[PET-OMAD-S (machine-learned potential)] MoO9Se2 (Cmmm): unit cell volume = 311.7 Å³, number of atoms in the cell = 24
[DFT (r2SCAN)] BaGeSnZn2 (I4mm): unit cell volume (Z = 2) = 237.7 Å³